Computed values

| Compound | Space group | Functional | Remark | Result |
|---|---|---|---|---|
| KB5C | P4/mmm | DFT-r2SCAN | - | total spin moment 0.00 μB per formula unit |
| Pd7Co3Mn2 | P-3m1 | DFT-r2SCAN | - | magnetic moment per formula unit 15.95 μB |
| MnTi2Si3 | P63/mmc | DFT-r2SCAN | - | magnetic moment per formula unit 0.00 μB |
| GaMn3 | Pm-3n | DFT-r2SCAN | another spin order may be lower | total magnetic moment per formula unit 11.55 μB |
| Pd3Ca2O5 | Cmmm | DFT-r2SCAN | - | net magnetic moment 0.00 μB/formula unit |
| Pd3Ni | P63/mmc | DFT-r2SCAN | - | magnetic moment 2.08 μB per formula unit |
| AlReSi | P4/mmm | DFT-r2SCAN | - | total spin moment 0.00 μB/formula unit |
| Nb3CaO6 | Immm | DFT-r2SCAN | - | net magnetic moment 0.00 μB per formula unit |
| PdRhSi | Pnma | DFT-r2SCAN | - | net moment m per formula unit 0.00 μB |
| KLaMo2O6 | Fm-3m | DFT-r2SCAN | - | net moment 0.00 μB/formula unit |
| ThCe3N4 | Pm-3m | DFT-r2SCAN | - | net magnetic moment 2.28 μB per formula unit |
| In2Ba3O6 | I4/mmm | DFT-HSE06 | - | total magnetic moment 0.00 μB per formula unit |
| zinc-blende InN | - | DFT-r2SCAN | - | magnetic moment 0.00 μB/formula unit |
| Ta4Hf4GeSi8As3SeS3 | P4mm | DFT-r2SCAN | - | net moment per formula unit 0.00 μB |
| 9R-MnBaO3 | - | r2SCAN+rVV10 | - | total spin moment per formula unit 0.00 μB |
| Mn2LiF6 | C2/c | DFT-PBE | - | net magnetic moment 0.00 μB per formula unit |
| layered CrLiO2 | - | DFT-r2SCAN | not the ground state | total spin moment per formula unit 3.0 μB |
| NiCo5Ge4 | Pm | DFT-PBEsol | another spin order may be lower | total magnetic moment 2.15 μB/formula unit |
| MnGeSi2N5 | C2/m | DFT-r2SCAN | - | total spin moment 0.00 μB/formula unit |
| NiCuO2 | R-3m | DFT-r2SCAN | - | net moment m per formula unit 1.0 μB |
| As3PO2S4 | P-1 | r2SCAN+D4 | - | net magnetic moment 0.00 μB per formula unit |
| Ta2ZrO7 | C2/c | r2SCAN+rVV10 | - | net magnetic moment 0.00 μB/formula unit |
| Ta3TiBa4O12 | P4/mmm | DFT-PBEsol | - | total magnetic moment 0.00 μB/formula unit |
| Sc3IrGa3Ge2 | Pm | DFT-r2SCAN | - | total spin moment 0.00 μB per formula unit |